Calculated properties

Compound & Symmetry & Functional & Result \\
\hline
Ir$_{6}$VW & P4/mmm, #123 & r2SCAN & unscreened plasma energy of free electrons 5.58 eV; sunlight absorbed by an opaque piece 33 %; daylight through a 10 nm film 9 %; width of hyperbolic range 0.00 eV; mean interband ε2 from 800 to 2500 nm 56 \\
Ba3LaBi2O9 & P-3m1 & r2SCAN & unscreened plasma energy of free electrons 1.86 eV; least unscreened plasma energy over polarisations 1.06 eV; lowest plasmon 0.91 eV; interband onset 1.53 eV; width of clear window above plasmon 0.62 eV; sunlight absorbed by an opaque piece 81 % \\
TiP & P63/mmc & r2SCAN & unscreened plasma energy of free electrons 3.98 eV; least unscreened plasma energy over polarisations 3.59 eV; lowest plasmon 20.02 eV; sunlight absorbed by an opaque piece 49 %; daylight through a 10 nm film 28 %; width of hyperbolic range 0.00 eV \\
NiTiY & P4/nmm, #129 & r2SCAN & unscreened plasma energy of free electrons 3.34 eV; least unscreened plasma energy over polarisations 3.03 eV; lowest plasmon 14.05 eV; sunlight absorbed by an opaque piece 48 %; daylight through a 10 nm film 26 %; width of hyperbolic range 0.00 eV \\
Mo$_{7}$Nb & P4/mmm, #123 & r2SCAN & unscreened plasma energy of free electrons 6.89 eV; lowest plasmon 11.20 eV; plasmonic quality −ε1/ε2 at 633 nm 0.04; sunlight absorbed by an opaque piece 33 %; daylight through a 10 nm film 14 %; width of hyperbolic range 0.00 eV \\
MoNb$_{3}$W & C2/m, #12 & r2SCAN & unscreened plasma energy of free electrons 6.51 eV; least unscreened plasma energy over polarisations 6.18 eV; lowest plasmon 10.86 eV; plasmonic quality −ε1/ε2 at 633 nm 0.14; sunlight absorbed by an opaque piece 33 %; daylight through a 10 nm film 17 % \\
GaInTi$_{6}$ & P$\bar{6}$m2, #187 & r2SCAN & unscreened plasma energy of free electrons 1.86 eV; least unscreened plasma energy over polarisations 1.73 eV; lowest plasmon 14.74 eV; sunlight absorbed by an opaque piece 42 %; daylight through a 10 nm film 23 %; width of hyperbolic range 0.00 eV \\
B$_{4}$Ti$_{2}$V & Immm, #71 & r2SCAN & unscreened plasma energy of free electrons 3.75 eV; least unscreened plasma energy over polarisations 3.12 eV; lowest plasmon 22.43 eV; sunlight absorbed by an opaque piece 45 %; daylight through a 10 nm film 25 %; width of hyperbolic range 0.00 eV \\
CaPt$_{2}$Y & P4/mmm, #123 & r2SCAN & unscreened plasma energy of free electrons 6.12 eV; lowest plasmon 10.79 eV; plasmonic quality −ε1/ε2 at 633 nm 0.82; sunlight absorbed by an opaque piece 36 %; daylight through a 10 nm film 38 %; width of hyperbolic range 0.00 eV \\
Al$_{8}$Zn & I4/mmm, #139 & r2SCAN & unscreened plasma energy of free electrons 10.92 eV; least unscreened plasma energy over polarisations 10.78 eV; lowest plasmon 15.93 eV; plasmonic quality −ε1/ε2 at 633 nm 0.98; sunlight absorbed by an opaque piece 11 %; daylight through a 10 nm film 6 % \\
Mn$_{5}$Sb & Cmmm, #65 & r2SCAN & unscreened plasma energy of free electrons 3.46 eV; least unscreened plasma energy over polarisations 2.50 eV; lowest plasmon 15.46 eV; sunlight absorbed by an opaque piece 47 %; daylight through a 10 nm film 28 %; width of hyperbolic range 0.00 eV \\
Cu$_{5}$LaSc$_{4}$ & P4/mmm, #123 & r2SCAN & unscreened plasma energy of free electrons 4.71 eV; least unscreened plasma energy over polarisations 3.06 eV; lowest plasmon 12.50 eV; plasmonic quality −ε1/ε2 at 633 nm 0.45; sunlight absorbed by an opaque piece 39 %; daylight through a 10 nm film 46 % \\
Ca$_{2}$GaPd$_{4}$Sb$_{3}$ & P$\bar{4}$m2, #115 & r2SCAN & unscreened plasma energy of free electrons 4.88 eV; least unscreened plasma energy over polarisations 4.45 eV; lowest plasmon 13.17 eV; plasmonic quality −ε1/ε2 at 633 nm 0.82; sunlight absorbed by an opaque piece 38 %; daylight through a 10 nm film 49 % \\
Ag$_{5}$CuMg$_{6}$ & Cmmm, #65 & r2SCAN & unscreened plasma energy of free electrons 8.08 eV; least unscreened plasma energy over polarisations 7.83 eV; lowest plasmon 8.46 eV; plasmonic quality −ε1/ε2 at 633 nm 0.55; sunlight absorbed by an opaque piece 18 %; daylight through a 10 nm film 20 % \\
MgGaAl2 & P4/mmm & r2SCAN & unscreened plasma energy of free electrons 9.78 eV; lowest plasmon 14.37 eV; plasmonic quality −ε1/ε2 at 633 nm 1.5; sunlight absorbed by an opaque piece 14 %; daylight through a 10 nm film 8 %; width of hyperbolic range 0.00 eV \\
Sr2PdCuSb2 & P-6m2 & r2SCAN+rVV10 & unscreened plasma energy of free electrons 3.49 eV; least unscreened plasma energy over polarisations 0.21 eV; lowest plasmon 1.38 eV; width of clear window above plasmon 0.00 eV; sunlight absorbed by an opaque piece 57 %; daylight through a 10 nm film 38 % \\
Cu$_{2}$Sr & P6/mmm, #191 & r2SCAN & unscreened plasma energy of free electrons 5.25 eV; least unscreened plasma energy over polarisations 4.33 eV; lowest plasmon 6.97 eV; plasmonic quality −ε1/ε2 at 633 nm 0.48; sunlight absorbed by an opaque piece 39 %; daylight through a 10 nm film 37 % \\
HfPd$_{6}$Sb & P4/mmm, #123 & r2SCAN & unscreened plasma energy of free electrons 3.44 eV; least unscreened plasma energy over polarisations 2.71 eV; lowest plasmon 9.67 eV; sunlight absorbed by an opaque piece 44 %; daylight through a 10 nm film 16 %; width of hyperbolic range 0.00 eV \\
Ag$_{2}$Ge$_{2}$Pr & I4/mmm, #139 & r2SCAN & unscreened plasma energy of free electrons 4.35 eV; least unscreened plasma energy over polarisations 4.00 eV; lowest plasmon 14.00 eV; plasmonic quality −ε1/ε2 at 633 nm 0.01; sunlight absorbed by an opaque piece 45 %; daylight through a 10 nm film 31 % \\
Br$_{6}$NiRb$_{2}$ & Fm$\bar{3}$m, #225 & r2SCAN+U+rVV10 & unscreened plasma energy of free electrons 1.62 eV; lowest plasmon 1.46 eV; width of clear window above plasmon 0.77 eV; sunlight absorbed by an opaque piece 73 %; daylight through a 10 nm film 83 %; mean interband ε2 from 800 to 2500 nm 8.3 \\
Ga$_{2}$RhTi$_{2}$ & P4/mbm, #127 & r2SCAN & unscreened plasma energy of free electrons 2.85 eV; least unscreened plasma energy over polarisations 2.29 eV; lowest plasmon 17.15 eV; sunlight absorbed by an opaque piece 44 %; daylight through a 10 nm film 19 %; width of hyperbolic range 0.00 eV \\
La3Ga2Si2 & C2/m & r2SCAN & unscreened plasma energy of free electrons 2.38 eV; least unscreened plasma energy over polarisations 2.08 eV; lowest plasmon 13.11 eV; sunlight absorbed by an opaque piece 48 %; daylight through a 10 nm film 24 %; width of hyperbolic range 0.00 eV \\
In$_{3}$Sn$_{3}$Y$_{2}$ & Pmmm, #47 & r2SCAN & unscreened plasma energy of free electrons 6.47 eV; lowest plasmon 12.95 eV; plasmonic quality −ε1/ε2 at 633 nm 0.68; sunlight absorbed by an opaque piece 25 %; daylight through a 10 nm film 18 %; width of hyperbolic range 0.00 eV \\
Ir$_{2}$Si$_{2}$Zr & I4/mmm, #139 & r2SCAN & unscreened plasma energy of free electrons 5.18 eV; least unscreened plasma energy over polarisations 4.52 eV; lowest plasmon 19.44 eV; sunlight absorbed by an opaque piece 45 %; daylight through a 10 nm film 31 %; width of hyperbolic range 0.00 eV \\